DFT results

| compound | space group | functional | result |
|---|---|---|---|
| triclinic Mg2CdZnS4 | P1, No. 1 | PET-OMat-S (machine-learned potential) | cell volume 553.2 Å³; number of formula units Z 3; volume per atom 23.05 Å³ |
| cubic MnAl (manganese aluminum) | Pm-3m, No. 221 | PBEsol | conventional cell volume (Z = 1) 24.76 Å³ |